DFT results

RbOsCl6 in R-3 by HSE06 => unit-cell volume (hexagonal axes) 725.5 Å³, number of formula units Z 3
In2WO6 in P212121 by r²SCAN => unit-cell volume (Z = 8) 884.9 Å³